TiRu3 (Pm-3m, #221) | GAM | unit cell volume 56.88 Å³ | number of formula units Z 1 | volume per atom 14.22 Å³
LiBiO3 (R3c, #161) | PBEsol | unit cell volume (hexagonal axes) 349.1 Å³ | number of atoms in the cell 30
Ag3ReO4Te (P212121, #19) | r2SCAN | volume of the conventional unit cell (36 atoms) 811.1 Å³
V2GeC MAX phase | r2SCAN | conventional cell volume (8 atoms) 93.84 Å³ | volume per atom 11.73 Å³
Co3NiGeSi3 (Pm, #6) | MACE-MPA-0 (machine-learned potential) | cell volume 97.10 Å³ | number of atoms in the cell 8 | volume per atom 12.14 Å³
Sc2FeVO6 (R3, #146) | r2SCAN | unit cell volume (hexagonal axes, Z = 3) 326.1 Å³
KHAs2O6 (C2, #5) | HSE06 | unit cell volume 382.8 Å³ | number of formula units Z 2
Ca3AuN (Pm-3m) | r2SCAN | unit cell volume 111.0 Å³ | number of formula units Z 1